{"formula": "rhombohedral Ni3InSn2", "sg": "R32, #155", "xc": "DFT-r2SCAN", "remark": "doubtful", "E_mix (ref. NiSn and NiIn, both P63/mmc) [meV atom⁻¹]": -8.280}